DFT results

With r2SCAN, we obtain for NdMgGa (#189) a states at the Fermi level of 0.11 per eV per atom.

Calculations on CaAuZn2Sn (#107) with r2SCAN yield a states at the Fermi level of 0.38 per eV per atom.

Calculations on La5In4Sn (P4/mmm) with r2SCAN yield a states at the Fermi level of 0.68 per eV per atom.

With r2SCAN, we obtain for Ba3Pt2Sn4 (#12) a states at the Fermi level of 0.56 per eV per atom.

Calculations on Y5Ni2Sb (I4/mcm) with r2SCAN yield a states at the Fermi level of 0.81 per eV per atom.

With r2SCAN, we obtain for AuBe (#198) a states at the Fermi level of 0.27 per eV per atom.

With r2SCAN, we obtain for Pt9ZnAl2 (#123) a states at the Fermi level of 0.75 per eV per atom.

Calculations on DyPt2Ge2 (P4/nmm) with r2SCAN yield a states at the Fermi level of 0.51 per eV per atom.

Calculations on Hf4AlC2N (P63/mmc) with r2SCAN yield a states at the Fermi level of 0.37 per eV per atom.

With r2SCAN, we obtain for ScZrAl4 (F-43m) a states at the Fermi level of 0.33 per eV per atom.

With r2SCAN, we obtain for Ba2Pd4Sn3Sb (#115) a states at the Fermi level of 0.53 per eV per atom.

With r2SCAN, we obtain for PdPtAl2 (Fm-3m) a states at the Fermi level of 0.30 per eV per atom.

Calculations on Sr3Sn2Si2 (#71) with r2SCAN yield a states at the Fermi level of 0.51 per eV per atom.

With r2SCAN, we obtain for Sr2RhPd4Sb3 (#115) a states at the Fermi level of 0.70 per eV per atom.

With r2SCAN, we obtain for Ca3Ag4In (#123) a states at the Fermi level of 0.50 per eV per atom.

Calculations on Y2RhZn (Amm2) with r2SCAN yield a states at the Fermi level of 0.71 per eV per atom.

With r2SCAN, we obtain for Ca8RhPd2 (#8) a states at the Fermi level of 0.54 per eV per atom.

With r2SCAN, we obtain for Rb2Hg7 (#164) a states at the Fermi level of 0.32 per eV per atom.

Calculations on YPtIn5 (#123) with r2SCAN yield a states at the Fermi level of 0.38 per eV per atom.

With r2SCAN, we obtain for VPd2Pt6 (#12) a states at the Fermi level of 1.07 per eV per atom.

With r2SCAN, we obtain for NbFeRuZn (#119) a states at the Fermi level of 0.66 per eV per atom.

With r2SCAN, we obtain for Cu2Si (Immm) a states at the Fermi level of 0.26 per eV per atom.

Calculations on Ti6PdN (#2) with r2SCAN yield a states at the Fermi level of 0.85 per eV per atom.

Calculations on Ca2Ag4Al5 (#69) with r2SCAN yield a states at the Fermi level of 0.26 per eV per atom.

Calculations on Nb3InBi5 (P6/mmm) with r2SCAN+rVV10 yield a states at the Fermi level of 0.60 per eV per atom.

Calculations on NaAuGa3 (#107) with r2SCAN yield a states at the Fermi level of 0.37 per eV per atom.

Calculations on HfRh5Ga4 (P4/mmm) with r2SCAN yield a states at the Fermi level of 0.28 per eV per atom.

Calculations on Dy4NiGa12 (#229) with r2SCAN yield a states at the Fermi level of 0.17 per eV per atom.

With r2SCAN, we obtain for NbV3Pd12 (#123) a states at the Fermi level of 0.44 per eV per atom.

Calculations on YPtAg2 (#139) with r2SCAN yield a states at the Fermi level of 0.30 per eV per atom.

Calculations on Ag3Zn12Al (P4/mmm) with r2SCAN yield a states at the Fermi level of 0.30 per eV per atom.

Calculations on LaNi4Si4 (#87) with r2SCAN yield a states at the Fermi level of 0.40 per eV per atom.